Computed values

## Sb3O(PO4)3 (space group P21/m)
r2SCAN meta-GGA results
number of 2p electrons per oxygen atom in filled states: 5.0
occupied O 2p band center relative to the valence band maximum: -4.29 eV

## intermetallic YHfPt2 (space group P21/m)
r2SCAN meta-GGA results
number of 4d electrons per yttrium atom in filled states: 2.0
occupied Y 4d band center relative to the Fermi level: -2.58 eV
number of 5d electrons per hafnium atom in filled states: 2.9
occupied Hf 5d band center relative to the Fermi level: -3.34 eV
number of 5d electrons per platinum atom in filled states: 8.9
occupied Pt 5d band center relative to the Fermi level: -3.90 eV

## Y3Mg3CuGaAl (space group P-6)
r2SCAN meta-GGA results
number of 4d electrons per yttrium atom in filled states: 2.3
occupied Y 4d band center relative to the Fermi level: -1.41 eV
number of 3d electrons per copper atom in filled states: 9.8
occupied Cu 3d band center relative to the Fermi level: -2.99 eV
number of 4s electrons per gallium atom in filled states: 1.3
occupied Ga 4s band center relative to the Fermi level: -6.12 eV

## lanthanum magnesium tungsten oxide La2MgWO6 (space group P-1)
r²SCAN+U results
number of 5d electrons per lanthanum atom in filled states: 1.2
occupied La 5d band center relative to the valence band maximum: -4.63 eV
number of 4f electrons per lanthanum atom in filled states: 0.2
occupied La 4f band center relative to the valence band maximum: -3.66 eV
number of 5d electrons per tungsten atom in filled states: 3.5
occupied W 5d band center relative to the valence band maximum: -4.04 eV

## C2H9ClFeN3O3S (space group P-1)
r²SCAN+rVV10 results
number of 3p electrons per chlorine atom in filled states: 5.7
occupied Cl 3p band center relative to the valence band maximum: -1.65 eV

## Li4ZnTeO6 (space group C2)
r2SCAN meta-GGA results
number of 2p electrons per oxygen atom in filled states: 5.2
occupied O 2p band center relative to the valence band maximum: -2.46 eV

## ordered Rb0.5K0.5InCl2 (space group P2/m)
r²SCAN+rVV10 results
number of 4p electrons per rubidium atom in filled states: 6.0
occupied Rb 4p band center relative to the valence band maximum: -9.89 eV
number of 3p electrons per potassium atom in filled states: 6.0
occupied K 3p band center relative to the valence band maximum: -12.74 eV
number of 5s electrons per indium atom in filled states: 1.9
occupied In 5s band center relative to the valence band maximum: -2.13 eV

## Cs3NpPu3Te8 (space group R-3m)
r²SCAN+rVV10 results
number of 5p electrons per cesium atom in filled states: 6.0
occupied Cs 5p band center relative to the valence band maximum: -8.93 eV
number of 6d electrons per neptunium atom in filled states: 2.3
number of 5f electrons per neptunium atom in filled states: 4.0
occupied Np 5f band center relative to the valence band maximum: -1.31 eV
number of 6d electrons per plutonium atom in filled states: 2.1

## rubidium indium actinium iodide RbIn2AcI6 (space group R3)
r²SCAN+rVV10 results
number of 5f electrons per actinium atom in filled states: 0.4
occupied Ac 5f band center relative to the valence band maximum: -2.01 eV
number of 5p electrons per iodine atom in filled states: 5.3
occupied I 5p band center relative to the valence band maximum: -2.21 eV

## TaOsTe4 (space group Pmn21)
r²SCAN+rVV10 results
number of 5d electrons per osmium atom in filled states: 7.1
occupied Os 5d band center relative to the Fermi level: -2.77 eV
number of 5d electrons per tantalum atom in filled states: 4.0
occupied Ta 5d band center relative to the Fermi level: -2.69 eV
number of 5s electrons per tellurium atom in filled states: 1.8
occupied Te 5s band center relative to the Fermi level: -11.46 eV

## TaCuGa (space group I4/mmm)
r2SCAN meta-GGA results
number of 4p electrons per gallium atom in filled states: 2.6
occupied Ga 4p band center relative to the Fermi level: -3.39 eV

## Sb1 Sn4 Te7 (space group P-3m1)
r²SCAN+rVV10 results
number of 5s electrons per tellurium atom in filled states: 1.8
occupied Te 5s band center relative to the Fermi level: -11.19 eV
number of 5p electrons per tellurium atom in filled states: 4.2
occupied Te 5p band center relative to the Fermi level: -2.70 eV

## intermetallic Zr5FeBi3 (space group P-62m)
r2SCAN meta-GGA results
number of 6p electrons per bismuth atom in filled states: 3.5
occupied Bi 6p band center relative to the Fermi level: -3.64 eV

## platinum copper silicide PtCuSi (space group F-43m)
r2SCAN meta-GGA results
number of 5d electrons per platinum atom in filled states: 9.0
occupied Pt 5d band center relative to the Fermi level: -4.42 eV
number of 3d electrons per copper atom in filled states: 9.7
occupied Cu 3d band center relative to the Fermi level: -3.63 eV
number of 3p electrons per silicon atom in filled states: 3.1
occupied Si 3p band center relative to the Fermi level: -4.89 eV

## C3H16As2N2O8 (space group C2/c)
r²SCAN+rVV10 results
number of 2p electrons per carbon atom in filled states: 3.0
occupied C 2p band center relative to the valence band maximum: -4.01 eV
number of 1s electrons per hydrogen atom in filled states: 0.5
occupied H 1s band center relative to the valence band maximum: -5.33 eV
number of 4s electrons per arsenic atom in filled states: 0.6
occupied As 4s band center relative to the valence band maximum: -8.41 eV

## intermetallic NbNi4Zn5 (space group P4/mmm)
r2SCAN meta-GGA results
number of 4d electrons per niobium atom in filled states: 4.8
occupied Nb 4d band center relative to the Fermi level: -2.04 eV
number of 3d electrons per nickel atom in filled states: 9.1
occupied Ni 3d band center relative to the Fermi level: -1.82 eV
number of 3d electrons per zinc atom in filled states: 10
occupied Zn 3d band center relative to the Fermi level: -7.39 eV

## Ba2YPd4Sn3 (space group P-4m2)
r2SCAN meta-GGA results
number of 5p electrons per barium atom in filled states: 6.0
occupied Ba 5p band center relative to the Fermi level: -13.59 eV
number of 4d electrons per yttrium atom in filled states: 2.0
occupied Y 4d band center relative to the Fermi level: -2.29 eV
number of 4d electrons per palladium atom in filled states: 9.4
occupied Pd 4d band center relative to the Fermi level: -3.15 eV

## F9 K1 O2 Tc2 (space group P2/c)
r²SCAN+rVV10 results
number of 2p electrons per fluorine atom in filled states: 5.5
occupied F 2p band center relative to the valence band maximum: -3.90 eV

## intermetallic V3Mo3Fe (space group P21/m)
r2SCAN meta-GGA results
number of 3d electrons per vanadium atom in filled states: 3.9
occupied V 3d band center relative to the Fermi level: -1.77 eV
number of 4d electrons per molybdenum atom in filled states: 5.3
occupied Mo 4d band center relative to the Fermi level: -2.65 eV
number of 3d electrons per iron atom in filled states: 6.7
occupied Fe 3d band center relative to the Fermi level: -2.71 eV

## cerium palladium silicide CePd2Si2 (space group I4/mmm)
r2SCAN meta-GGA results
number of 3p electrons per silicon atom in filled states: 2.8
occupied Si 3p band center relative to the Fermi level: -3.32 eV

## barium copper arsenide BaCu2As2 (space group P4/mmm)
r2SCAN meta-GGA results
number of 5p electrons per barium atom in filled states: 6.0
occupied Ba 5p band center relative to the Fermi level: -14.21 eV
number of 3d electrons per copper atom in filled states: 9.7
occupied Cu 3d band center relative to the Fermi level: -3.62 eV
number of 4s electrons per arsenic atom in filled states: 1.8
occupied As 4s band center relative to the Fermi level: -11.47 eV

## O7 P2 Pb1 (space group P21)
r2SCAN meta-GGA results
number of 2p electrons per oxygen atom in filled states: 5.0
occupied O 2p band center relative to the valence band maximum: -2.49 eV

## platinum indium gallium oxide PtIn6Ga2O8 (space group Fm-3m)
r2SCAN meta-GGA results
number of 5d electrons per platinum atom in filled states: 8.9
occupied Pt 5d band center relative to the valence band maximum: -2.62 eV
number of 5s electrons per indium atom in filled states: 0.9
occupied In 5s band center relative to the valence band maximum: -4.18 eV
number of 5p electrons per indium atom in filled states: 1.1
occupied In 5p band center relative to the valence band maximum: -2.99 eV

## potassium molybdenum bromide KMoBr6 (space group C2/c)
r²SCAN+U+rVV10 results
number of 3p electrons per potassium atom in filled states: 6.0
occupied K 3p band center relative to the Fermi level: -12.12 eV
number of 4d electrons per molybdenum atom in filled states: 4.6
number of 4p electrons per bromine atom in filled states: 5.3
occupied Br 4p band center relative to the Fermi level: -1.83 eV